tetragonal Nb-V-Fe compound NbV₂Fe₃ (space group P4/mmm) was studied in r²SCAN, where its electrons per atom (filled shells, Nb 4d) equals 4.4, its band centre from the Fermi level (filled shells, Nb 4d) equals -2.40 eV, its electrons per atom (filled shells, V 3d) equals 3.9, its band centre from the Fermi level (filled shells, V 3d) equals -2.41 eV, its electrons per atom (filled shells, Fe 3d) equals 6.7 and its band centre from the Fermi level (filled shells, Fe 3d) equals -2.76 eV.

triclinic TlUH₂Cl₈ (space group P-1) was studied in r²SCAN+rVV10, where its electrons per atom (filled shells, H 1s) equals 0.4, its band centre from the valence band top (filled shells, H 1s) equals -5.74 eV, its electrons per atom (filled shells, Cl 3p) equals 5.2 and its band centre from the valence band top (filled shells, Cl 3p) equals -2.29 eV.

orthorhombic iron cobalt aluminum boride (Fe₂CoAl₂B₂) (space group Cmmm) was studied in r²SCAN, where its electrons per atom (filled shells, Fe 3d) equals 6.8, its band centre from the Fermi level (filled shells, Fe 3d) equals -3.05 eV, its electrons per atom (filled shells, Co 3d) equals 8.1, its band centre from the Fermi level (filled shells, Co 3d) equals -2.28 eV, its electrons per atom (filled shells, Al 3p) equals 2.3 and its band centre from the Fermi level (filled shells, Al 3p) equals -4.73 eV.

Within r²SCAN+U, monoclinic manganese tin fluoride (MnSn₂F₆) (space group C2/c) is found to have an electrons per atom (filled shells, F 2p) of 5.7 and a band centre from the valence band top (filled shells, F 2p) of -4.25 eV.

Within r²SCAN, cubic Sc-Ni-Cu-Al compound ScNiCuAl (space group F-43m) is found to have an electrons per atom (filled shells, Sc 3d) of 2.0, a band centre from the Fermi level (filled shells, Sc 3d) of -2.39 eV, an electrons per atom (filled shells, Ni 3d) of 8.9, a band centre from the Fermi level (filled shells, Ni 3d) of -1.93 eV, an electrons per atom (filled shells, Cu 3d) of 9.7 and a band centre from the Fermi level (filled shells, Cu 3d) of -3.62 eV.

Within r²SCAN+rVV10, (C6H6O2)(C10H2N4) (space group P-1) is found to have an electrons per atom (filled shells, N 2p) of 3.5 and a band centre from the valence band top (filled shells, N 2p) of -4.60 eV.

trigonal copper scandium telluride (CuScTe₂) (space group P3m1) was studied in r²SCAN+rVV10, where its electrons per atom (filled shells, Te 5p) equals 4.7 and its band centre from the valence band top (filled shells, Te 5p) equals -3.35 eV.

rhombohedral LiZr₂(AsO₄)₃ (space group R-3c) was studied in r²SCAN, where its electrons per atom (filled shells, Zr 4d) equals 1.7, its band centre from the valence band top (filled shells, Zr 4d) equals -3.36 eV, its electrons per atom (filled shells, As 4s) equals 0.5, its band centre from the valence band top (filled shells, As 4s) equals -8.30 eV, its electrons per atom (filled shells, As 4p) equals 1.1 and its band centre from the valence band top (filled shells, As 4p) equals -4.63 eV.

orthorhombic potassium iron arsenide (K₃FeAs₂) (space group Ibam) was studied in r²SCAN+rVV10, where its electrons per atom (filled shells, K 3p) equals 6.0, its band centre from the valence band top (filled shells, K 3p) equals -15.05 eV, its electrons per atom (filled shells, Fe 3d) equals 6.4, its band centre from the valence band top (filled shells, Fe 3d) equals -3.57 eV, its electrons per atom (filled shells, As 4s) equals 1.8 and its band centre from the valence band top (filled shells, As 4s) equals -10.05 eV.

Within r²SCAN, monoclinic calcium palladium tin oxide (Ca₂PdSnO₆) (space group P2₁/c) is found to have an electrons per atom (filled shells, Pd 4d) of 7.9, a band centre from the valence band top (filled shells, Pd 4d) of -3.67 eV, an electrons per atom (filled shells, Sn 5s) of 0.6, a band centre from the valence band top (filled shells, Sn 5s) of -6.98 eV, an electrons per atom (filled shells, Sn 5p) of 0.9 and a band centre from the valence band top (filled shells, Sn 5p) of -4.33 eV.

monoclinic Mg-Zn-Al compound MgZn₁₁Al (space group C2/m) was studied in r²SCAN, where its electrons per atom (filled shells, Zn 3d) equals 10, its band centre from the Fermi level (filled shells, Zn 3d) equals -7.98 eV, its electrons per atom (filled shells, Al 3p) equals 3.6 and its band centre from the Fermi level (filled shells, Al 3p) equals -4.37 eV.

Within r²SCAN, Ca2NbIr4Ge3 (space group P-4m2) is found to have an electrons per atom (filled shells, Nb 4d) of 4.2, a band centre from the Fermi level (filled shells, Nb 4d) of -3.14 eV, an electrons per atom (filled shells, Ir 5d) of 8.2, a band centre from the Fermi level (filled shells, Ir 5d) of -3.17 eV, an electrons per atom (filled shells, Ge 4s) of 1.4 and a band centre from the Fermi level (filled shells, Ge 4s) of -9.70 eV.

Cu2NiGaS4 (space group I-42m) was studied in r²SCAN, where its electrons per atom (filled shells, Cu 3d) equals 9.6, its band centre from the Fermi level (filled shells, Cu 3d) equals -2.31 eV, its electrons per atom (filled shells, Ni 3d) equals 8.5, its band centre from the Fermi level (filled shells, Ni 3d) equals -2.67 eV, its electrons per atom (filled shells, Ga 4s) equals 1.0 and its band centre from the Fermi level (filled shells, Ga 4s) equals -8.41 eV.

Within r²SCAN+rVV10, tetragonal CaBiS₂F (space group P4/nmm) is found to have an electrons per atom (filled shells, Bi 6s) of 1.9, a band centre from the valence band top (filled shells, Bi 6s) of -10.33 eV, an electrons per atom (filled shells, Bi 6p) of 1.9, a band centre from the valence band top (filled shells, Bi 6p) of -3.60 eV, an electrons per atom (filled shells, S 3p) of 4.8 and a band centre from the valence band top (filled shells, S 3p) of -2.20 eV.

Within r²SCAN, trigonal Ni-Au-In compound NiAuIn₂ (space group P-3m1) is found to have an electrons per atom (filled shells, Ni 3d) of 8.9, a band centre from the Fermi level (filled shells, Ni 3d) of -1.67 eV, an electrons per atom (filled shells, Au 5d) of 9.6, a band centre from the Fermi level (filled shells, Au 5d) of -5.01 eV, an electrons per atom (filled shells, In 5s) of 1.3 and a band centre from the Fermi level (filled shells, In 5s) of -5.44 eV.

orthorhombic Ba₄MgGe₂N₆ (space group Fddd) was studied in r²SCAN, where its electrons per atom (filled shells, Ba 5p) equals 5.9, its band centre from the valence band top (filled shells, Ba 5p) equals -12.15 eV, its electrons per atom (filled shells, Ge 4s) equals 1.0, its band centre from the valence band top (filled shells, Ge 4s) equals -10.08 eV, its electrons per atom (filled shells, Ge 4p) equals 1.3 and its band centre from the valence band top (filled shells, Ge 4p) equals -3.30 eV.

hexagonal ordered ZrSb₀.₂₅As₀.₂₅P₀.₅ (space group P-6m2) was studied in r²SCAN, where its electrons per atom (filled shells, Zr 4d) equals 3.1, its band centre from the Fermi level (filled shells, Zr 4d) equals -2.90 eV, its electrons per atom (filled shells, Sb 5s) equals 1.5, its band centre from the Fermi level (filled shells, Sb 5s) equals -9.73 eV, its electrons per atom (filled shells, Sb 5p) equals 3.6 and its band centre from the Fermi level (filled shells, Sb 5p) equals -2.95 eV.

orthorhombic rubidium sodium gallium phosphide (RbNa₈Ga₃P₆) (space group Pnma) was studied in r²SCAN, where its electrons per atom (filled shells, Rb 4p) equals 6.0, its band centre from the valence band top (filled shells, Rb 4p) equals -11.47 eV, its electrons per atom (filled shells, Ga 4s) equals 1.1, its band centre from the valence band top (filled shells, Ga 4s) equals -7.32 eV, its electrons per atom (filled shells, Ga 4p) equals 2.1 and its electrons per atom (filled shells, P 3p) equals 4.3.

Within r²SCAN, tetragonal Ca-Hf-Rh compound CaHf₄Rh₅ (space group P4/mmm) is found to have an electrons per atom (filled shells, Hf 5d) of 2.8, a band centre from the Fermi level (filled shells, Hf 5d) of -3.31 eV, an electrons per atom (filled shells, Rh 4d) of 8.4 and a band centre from the Fermi level (filled shells, Rh 4d) of -3.14 eV.

triclinic KCuHF₆ (space group P1) was studied in r²SCAN, where its electrons per atom (filled shells, F 2p) equals 5.5 and its band centre from the valence band top (filled shells, F 2p) equals -1.77 eV.

cubic Ba₈EuB₆N₁₂ (space group Pm-3m) was studied in r²SCAN, where its electrons per atom (filled shells, Ba 5p) equals 5.8, its band centre from the valence band top (filled shells, Ba 5p) equals -13.93 eV, its electrons per atom (filled shells, Eu 5d) equals 1.1, its band centre from the valence band top (filled shells, Eu 5d) equals -4.84 eV, its electrons per atom (filled shells, Eu 4f) equals 6.9 and its band centre from the valence band top (filled shells, Eu 4f) equals -0.07 eV.

Within r²SCAN, orthorhombic dysprosium rhodium germanide (DyRhGe₂) (space group Immm) is found to have an electrons per atom (filled shells, Ge 4p) of 2.7 and a band centre from the Fermi level (filled shells, Ge 4p) of -3.22 eV.

orthorhombic Y-Mg-Pt compound Y₁₁Mg₉Pt₄ (space group Cmmm) was studied in r²SCAN, where its electrons per atom (filled shells, Y 4d) equals 2.4, its band centre from the Fermi level (filled shells, Y 4d) equals -1.60 eV, its electrons per atom (filled shells, Pt 5d) equals 9.0 and its band centre from the Fermi level (filled shells, Pt 5d) equals -3.60 eV.

Within r²SCAN, monoclinic Sr-Mg-In compound Sr₃Mg₄In₂ (space group C2/m) is found to have an electrons per atom (filled shells, In 5s) of 1.7, a band centre from the Fermi level (filled shells, In 5s) of -5.24 eV, an electrons per atom (filled shells, In 5p) of 3.7 and a band centre from the Fermi level (filled shells, In 5p) of -1.27 eV.

monoclinic SbF₅ (space group C2/c) was studied in r²SCAN+rVV10, where its electrons per atom (filled shells, Sb 5s) equals 0.6, its band centre from the valence band top (filled shells, Sb 5s) equals -7.15 eV, its electrons per atom (filled shells, Sb 5p) equals 0.8, its band centre from the valence band top (filled shells, Sb 5p) equals -3.79 eV, its electrons per atom (filled shells, F 2p) equals 5.5 and its band centre from the valence band top (filled shells, F 2p) equals -1.73 eV.

orthorhombic Hf-Sn compound HfSn₂ (space group Cmcm) was studied in r²SCAN, where its electrons per atom (filled shells, Hf 5d) equals 3.3, its band centre from the Fermi level (filled shells, Hf 5d) equals -2.66 eV, its electrons per atom (filled shells, Sn 5s) equals 1.3, its band centre from the Fermi level (filled shells, Sn 5s) equals -8.06 eV, its electrons per atom (filled shells, Sn 5p) equals 2.7 and its band centre from the Fermi level (filled shells, Sn 5p) equals -3.90 eV.

orthorhombic lanthanum iridium selenide (LaIrSe₃) (space group Pnma) was studied in r²SCAN, where its electrons per atom (filled shells, La 5d) equals 1.8, its electrons per atom (filled shells, La 4f) equals 0.2, its band centre from the valence band top (filled shells, La 4f) equals -2.07 eV, its electrons per atom (filled shells, Ir 5d) equals 7.7, its band centre from the valence band top (filled shells, Ir 5d) equals -2.76 eV and its electrons per atom (filled shells, Se 4p) equals 4.4.

Within r²SCAN, YAuGa (space group C2/m) is found to have an electrons per atom (filled shells, Ga 4p) of 2.6 and a band centre from the Fermi level (filled shells, Ga 4p) of -2.71 eV.

Within r²SCAN, monoclinic Sr-Ru-Ga compound SrRuGa₃ (space group C2/m) is found to have an electrons per atom (filled shells, Ru 4d) of 7.5, a band centre from the Fermi level (filled shells, Ru 4d) of -2.56 eV, an electrons per atom (filled shells, Ga 4s) of 1.2, a band centre from the Fermi level (filled shells, Ga 4s) of -6.63 eV, an electrons per atom (filled shells, Ga 4p) of 2.2 and a band centre from the Fermi level (filled shells, Ga 4p) of -3.06 eV.

Within r²SCAN+rVV10, monoclinic lanthanum copper tin selenide (LaCuSnSe₃) (space group P2₁/m) is found to have an electrons per atom (filled shells, La 5d) of 1.9, an electrons per atom (filled shells, La 4f) of 0.2, a band centre from the valence band top (filled shells, La 4f) of -1.76 eV, an electrons per atom (filled shells, Cu 3d) of 9.7, a band centre from the valence band top (filled shells, Cu 3d) of -2.14 eV and an electrons per atom (filled shells, Sn 5s) of 1.9.

Within r²SCAN+rVV10, hexagonal ordered BaAuAs₀.₅P₀.₅ (space group P-6m2) is found to have an electrons per atom (filled shells, Ba 5p) of 6.0, a band centre from the Fermi level (filled shells, Ba 5p) of -13.98 eV, an electrons per atom (filled shells, Au 5d) of 9.7, a band centre from the Fermi level (filled shells, Au 5d) of -5.19 eV, an electrons per atom (filled shells, As 4s) of 1.8 and a band centre from the Fermi level (filled shells, As 4s) of -11.18 eV.

Ti2WZn (space group P4/mmm) was studied in r²SCAN, where its electrons per atom (filled shells, Ti 3d) equals 3.0, its band centre from the Fermi level (filled shells, Ti 3d) equals -1.48 eV, its electrons per atom (filled shells, W 5d) equals 5.2, its band centre from the Fermi level (filled shells, W 5d) equals -1.79 eV, its electrons per atom (filled shells, Zn 3d) equals 9.9 and its band centre from the Fermi level (filled shells, Zn 3d) equals -7.07 eV.